ordered In0.4Ga0.6As0.2Sb0.8 [No. 44] was studied in DFT (PBEsol), where its lowest optical phonon at the zone centre (negative if imaginary) equals 35.43 cm⁻¹, its mean lattice thermal conductivity at 300 K equals 9.547 W/(m K) and its mean lattice thermal conductivity at 300 K with a single isotope of each element equals 9.623 W/(m K).
Within DFT (PBEsol), ordered Hf0.5Ti1.5CN [No. 160] is found to have a lowest optical phonon at the zone centre (negative if imaginary) of 125.7 cm⁻¹.
calcium magnesium hydride (CaMg2H6) [No. 123] was studied in hybrid DFT (HSE06), where its lowest optical phonon at the zone centre (negative if imaginary) equals 155.8 cm⁻¹.
Within PET-OMat-S (machine-learned potential), CaNi3ZnAl [P2/m] (-1.5% uniaxial strain along [100]) is found to have a lowest optical phonon at the zone centre (negative if imaginary) of 120.8 cm⁻¹.
Within DFT (r2SCAN), potassium mercury tin selenide (K2HgSnSe4) [No. 121] (+3% biaxial strain in the (001) plane, other dimensions held) is found to have a lowest optical phonon at the zone centre (negative if imaginary) of 34.75 cm⁻¹.
Within optPBE-vdW, InSbSSe2 [No. 156] is found to have a lowest optical phonon at the zone centre (negative if imaginary) of 32.66 cm⁻¹.
Within DFT (r2SCAN), PdIn [Pm-3m] (+1.5% uniaxial strain along [111]) is found to have a lowest optical phonon at the zone centre (negative if imaginary) of 126.4 cm⁻¹.
Within DFT (r2SCAN), Ta5Cr intermetallic [No. 12] (+2% uniaxial strain along [001]) is found to have a lowest optical phonon at the zone centre (negative if imaginary) of 98.16 cm⁻¹.
Within hybrid DFT (HSE06), silver calcium lead bromide (Ag2CaPbBr6) [No. 146] (on the lattice of Na2CaPbBr6) is found to have a lowest optical phonon at the zone centre (negative if imaginary) of 16.51 cm⁻¹.
Within MACE-MPA-0+D3(BJ) (machine-learned potential), LaPtI [P-3m1] (+0.75% biaxial strain in the (0001) plane) is found to have a lowest optical phonon at the zone centre (negative if imaginary) of 36.74 cm⁻¹.
ordered Cd0.75Zn0.25Te [No. 160] was studied in DFT (r2SCAN), where its lowest optical phonon at the zone centre (negative if imaginary) equals 24.75 cm⁻¹.
Within DFT (r2SCAN), rubidium potassium magnesium hydride (RbKMgH4) [No. 107] is found to have a lowest optical phonon at the zone centre (negative if imaginary) of 95.14 cm⁻¹, a mean electronic relative permittivity of 3.004, a long-wavelength refractive index (mean over directions) of 1.733 and a birefringence (extraordinary less ordinary index) of -0.032.
ordered K0.5Li2.5H2At [No. 21] was studied in PET-MAD-S 1.6 (machine-learned potential), where its lowest optical phonon at the zone centre (negative if imaginary) equals -218.3 cm⁻¹.
Within PET-OMat-S (machine-learned potential), ordered CuS0.4Se0.2Te0.4 [No. 160] is found to have a lowest optical phonon at the zone centre (negative if imaginary) of 27.47 cm⁻¹.
Within r²SCAN+D3(BJ), rubidium calcium zinc fluoride (Rb2CaZnF6) [No. 225] (on the lattice of Rb2CaCdF6) is found to have a lowest optical phonon at the zone centre (negative if imaginary) of 67.13 cm⁻¹, a mean electronic relative permittivity of 2.147, a long-wavelength refractive index (mean over directions) of 1.465 and a birefringence (extraordinary less ordinary index) of 0.000.
Within PET-MAD-S 1.6 (machine-learned potential), francium sodium chloride (Fr2Na3Cl5) [No. 12] is found to have a lowest optical phonon at the zone centre (negative if imaginary) of 37.87 cm⁻¹.
Ba2CuO2F [No. 166] was studied in LDA+U, where its lowest optical phonon at the zone centre (negative if imaginary) equals 51.37 cm⁻¹.
ordered AlP0.4As0.6 [No. 8] (at 6 GPa) was studied in MACE-MPA-0 (machine-learned potential), where its lowest optical phonon at the zone centre (negative if imaginary) equals 84.91 cm⁻¹.
cesium lithium magnesium telluride (CsLiMgTe2) [No. 119] was studied in PET-MAD-S 1.6+D3(BJ) (machine-learned potential), where its lowest optical phonon at the zone centre (negative if imaginary) equals 53.15 cm⁻¹.
Within hybrid DFT (HSE06), Hf2MoAu intermetallic [No. 123] is found to have a lowest optical phonon at the zone centre (negative if imaginary) of 70.45 cm⁻¹.
monoclinic NO2 [P21/c] (at 4 GPa) was studied in rVV10, where its lowest optical phonon at the zone centre (negative if imaginary) equals 64.18 cm⁻¹.
Within DFT (PBEsol), Cs3KS2 [P-4m2] is found to have a lowest optical phonon at the zone centre (negative if imaginary) of 38.29 cm⁻¹, a mean electronic relative permittivity of 3.555, a mean lattice thermal conductivity at 300 K of 0.640 W/(m K), a lattice thermal conductivity across the c axis at 300 K of 0.663 W/(m K), a lattice thermal conductivity along the c axis at 300 K of 0.594 W/(m K) and a mean lattice thermal conductivity at 300 K with a single isotope of each element of 0.640 W/(m K).
C6H10N22O4 [No. 2] (at 1.5 GPa) was studied in rVV10, where its lowest optical phonon at the zone centre (negative if imaginary) equals 58.60 cm⁻¹.
Within DFT (PBEsol), phi-AgIn2 [I4/mcm] is found to have a lowest optical phonon at the zone centre (negative if imaginary) of 51.71 cm⁻¹.